DFT results

We ran r2SCAN meta-GGA on orthorhombic Ni₄B₃ in Pnma and found that its shear modulus is 118 GPa, its Young's modulus is 310 GPa, its Poisson ratio is 0.31, its density is 7.72 g/cm³, its hydrostatic bulk modulus is 277 GPa and its universal anisotropy index is 0.23. Experimentally, Ni4B3 (Pnma) has a density of 7.55 g/cm³ (o-Ni4B3, orthorhombic).
When orthorhombic WCrP₂ in Pmc2₁ is calculated with r2SCAN meta-GGA, the shear modulus is 124 GPa, the Young's modulus is 291 GPa, the Poisson ratio is 0.17, the density is 9.01 g/cm³, the hydrostatic bulk modulus is 146 GPa and the universal anisotropy index is 0.38.